Calculations on monoclinic CsMgZnCl5 in C2/c with r2SCAN+rVV10 shifted to the HSE06 gap yield a long-wavelength refractive index of 1.68, a high-frequency relative permittivity of 2.84, an index of refraction n for 589 nm light of 1.71, a long-wavelength birefringence of 0.021, a Δn at 589 nm of 0.024 and a V_d of 46. With r2SCAN+rVV10 shifted to the HSE06 gap, we obtain for orthorhombic KTlCdGeTe4 in I222 a long-wavelength refractive index of 3.07, a high-frequency relative permittivity of 9.42, an index of refraction n for 589 nm light of 3.75, a long-wavelength birefringence of 0.258, a Δn at 589 nm of 0.611 and an optical absorption edge at 1 μm⁻¹ (direct transitions only) of 1.68 eV. Calculations on monoclinic C18H13NO in C2/c with r2SCAN+rVV10 shifted to the HSE06 gap yield a long-wavelength refractive index of 1.87, a high-frequency relative permittivity of 3.50, an index of refraction n for 589 nm light of 1.94, a long-wavelength birefringence of 0.335, a Δn at 589 nm of 0.419 and a V_d of 15. Calculations on rhombohedral UHBrCl in R3m with r2SCAN+rVV10 shifted to the HSE06 gap yield a long-wavelength refractive index of 2.13, a high-frequency relative permittivity of 4.55, an index of refraction n for 589 nm light of 2.31, a long-wavelength birefringence of 0.213, a Δn at 589 nm of 0.389 and an optical absorption edge at 1 μm⁻¹ (direct transitions only) of 2.34 eV. With r2SCAN shifted to the HSE06 gap, we obtain for tetragonal Rb2BaP4O12 in I-4 a long-wavelength refractive index of 1.54, a high-frequency relative permittivity of 2.37, an index of refraction n for 589 nm light of 1.55, a long-wavelength birefringence of 0.014, a Δn at 589 nm of 0.014 and a V_d of 79. With r2SCAN+rVV10 shifted to the HSE06 gap, we obtain for C5H4O2N4 in P-1 a long-wavelength refractive index of 1.80, a high-frequency relative permittivity of 3.23, an index of refraction n for 589 nm light of 1.84, a long-wavelength birefringence of 0.507, a Δn at 589 nm of 0.562 and a V_d of 26. With r2SCAN shifted to the HSE06 gap + SOC, we obtain for K2PbCl4 in Pbam a long-wavelength refractive index of 1.78, a high-frequency relative permittivity of 3.18, an index of refraction n for 589 nm light of 1.83, a long-wavelength birefringence of 0.034, a Δn at 589 nm of 0.039 and a V_d of 22. Calculations on orthorhombic ScAlTe3 in Ama2 with r2SCAN+rVV10 shifted to the HSE06 gap yield a long-wavelength refractive index of 2.81, a high-frequency relative permittivity of 7.91, an index of refraction n for 589 nm light of 3.41, a long-wavelength birefringence of 0.223, a Δn at 589 nm of 0.493 and an optical absorption edge at 1 μm⁻¹ (direct transitions only) of 1.62 eV. Calculations on HfGeTe4 in Cmc21 with r2SCAN+rVV10 shifted to the HSE06 gap yield a long-wavelength refractive index of 3.65, a high-frequency relative permittivity of 13.3, an index of refraction n for 589 nm light of 4.28, a long-wavelength birefringence of 0.589, a Δn at 589 nm of 0.921 and an optical absorption edge at 1 μm⁻¹ (direct transitions only) of 1.16 eV. Calculations on triclinic C9H15NO7S in P1 with r2SCAN+rVV10 shifted to the HSE06 gap yield a long-wavelength refractive index of 1.59, a high-frequency relative permittivity of 2.52, an index of refraction n for 589 nm light of 1.60, a long-wavelength birefringence of 0.041, a Δn at 589 nm of 0.042 and a V_d of 79. With r2SCAN+U shifted to the HSE06 gap, we obtain for MgMnP4O12 in C2/c a long-wavelength refractive index of 1.59, a high-frequency relative permittivity of 2.54, an index of refraction n for 589 nm light of 1.60, a long-wavelength birefringence of 0.027, a Δn at 589 nm of 0.028 and a V_d of 78. Calculations on rhombohedral SrUSn2S6 in R3 with r2SCAN shifted to the HSE06 gap + SOC yield a long-wavelength refractive index of 3.14, a high-frequency relative permittivity of 9.87, an index of refraction n for 589 nm light of 2.79, a long-wavelength birefringence of 0.372, a Δn at 589 nm of 0.189 and an optical absorption edge at 1 μm⁻¹ (direct transitions only) of 1.30 eV. Calculations on rhombohedral BiNb3(PO4)6 in R3 with r2SCAN shifted to the HSE06 gap yield a long-wavelength refractive index of 1.82, a high-frequency relative permittivity of 3.33, an index of refraction n for 589 nm light of 1.88, a long-wavelength birefringence of 0.014, a Δn at 589 nm of 0.016 and a V_d of 21. Calculations on monoclinic LaMn4O(BO3)3 in Cm with r2SCAN+U shifted to the HSE06 gap yield a long-wavelength refractive index of 1.83, a high-frequency relative permittivity of 3.35, an index of refraction n for 589 nm light of 1.86, a long-wavelength birefringence of 0.042, a Δn at 589 nm of 0.046 and a V_d of 42. With r2SCAN shifted to the HSE06 gap, we obtain for tetragonal Na2Zn2O3 in P4_32_12 a long-wavelength refractive index of 1.80, a high-frequency relative permittivity of 3.24, an index of refraction n for 589 nm light of 1.87, a long-wavelength birefringence of 0.008, a Δn at 589 nm of 0.006 and a V_d of 12. Calculations on orthorhombic KUTaO6 in Imma with r2SCAN shifted to the HSE06 gap yield a long-wavelength refractive index of 1.96, a high-frequency relative permittivity of 3.84, an index of refraction n for 589 nm light of 2.02, a long-wavelength birefringence of 0.023, a Δn at 589 nm of 0.026 and a V_d of 22.